Simulation summary

Q: What does PBEsol give for ZnNi2Pt in I-4m2, No. 119?
A: The incompressibility is 211 GPa.

Q: What does r2SCAN with HSE06 band edges give for a Pb-site vacancy (V_Pb) in Pb3Li14Rb2O14 in Immm, No. 71 (4i site at (0, 0, 0.23), under the growth conditions most favorable for the defect)?
A: The E_form at the VBM (q = -3) is 12.12 eV and the E_form at the VBM (q = -4) is 15.63 eV.

Q: What does r²SCAN give for LaWN3 in R3c?
A: The calculated density is 9.35 g/cc, the decomposition energy (negative if stable) is -93 meV per atom and the cohesive energy per atom is 6.47 eV per atom.

Task: estimate the r²SCAN result for B2 FeCo in Pm-3m.
Answer: local magnetic moment on Fe 3.09 μB and local magnetic moment on Co 1.96 μB
When it is measured, the ordered moment is 3.05 μB (ordered CsCl type, for Fe, approximate) and the ordered moment is 1.8 μB (for Co, ordered alloy, approximate, neutron diffraction and magnetization).

Q: What does HSE06 give for K2ThCu2S4 in C2/m (at 1.5 GPa)?
A: The lowest q = 0 optical phonon frequency ν_opt (minus sign if imaginary) is 75.79 cm⁻¹.

Task: estimate the r2SCAN+rVV10 result for the (110) surface of Ta2Nb2CrN5 in I4mm (8.6 Å film) (remark: not the ground state).
Answer: net spin moment 0.27 Bohr magnetons per atom

Task: estimate the HSE06 + SOC result for NbAs in I4_1md, No. 109.
Answer: n_i(300 K) 2.6e+19 cm^-3, n_i(600 K) 8.5e+19 cm^-3 and n_i(900 K) 1.9e+20 cm^-3

Q: What does r²SCAN give for Cu5Ir3 in P4/n, No. 85?
A: The V/N is 12.8 Å3/atom.

Task: estimate the r²SCAN result for Pd5Rh in P4/mmm, No. 123.
Answer: real part of the relative permittivity at 633 nm -18 and Im(ε) at 633 nm 21

Q: What does PBEsol give for Ir3CoRh4Mn4Si4 in P-43m, No. 215?
A: The mean density of states in a window of roughly ±0.4 eV centred on E_F is 0.567 states/eV per atom, the spin polarisation in the vicinity of the Fermi level is -9.74 %, the largest single-site spin moment (m_max) is 3.524 μB and the enthalpy of mixing ΔH_mix from the F-43m end members MnRhCoSi and MnRhIrSi is 0.882 meV per atom.

Q: What does hybrid HSE06, Reuss's bound at 300 K give for TmMoO4 in C2/c?
A: The K_R (300 K, HSE06) is 160.1 GPa.

Q: What does r²SCAN give for BiPt3O8 in P63mc?
A: The imaginary part of the interband dielectric function at 0.5 eV is 6.4, the imaginary part of the interband dielectric function at 0.75 eV is 1.4, the imaginary part of the interband dielectric function at 1 eV is 3.6, the imaginary part of the interband dielectric function at 1.25 eV is 3.1, the imaginary part of the interband dielectric function at 1.5 eV is 3.6 and the imaginary part of the interband dielectric function at 2 eV is 1.2.

Task: estimate the r²SCAN result for Pb3La4 in I-43d, No. 220 (remark: may be too low, without LO-TO splitting).
Answer: frequency of the highest phonon mode 120 cm⁻¹

Q: What does HSE06 give for YAgF4 in P4/mmm (on the lattice of LaAgF4)?
A: The theoretical band gap is 4.72 eV.

Q: What does PET-MAD-S 1.6 (machine-learned potential) give for Ti2Ir2RhPt3 in Fmmm?
A: The transverse acoustic velocity v_T in polycrystalline form is 3.045 km/s and the Θ_D (elastic) is 411.8 K.

Q: What does PBEsol give for Nb3TiC4 in Pm-3m, No. 221 (same cell size and shape as Nb3CrC4) (remark: without LO-TO splitting)?
A: The highest phonon wavenumber at q = 0 (without LO–TO splitting) is 634 cm⁻¹.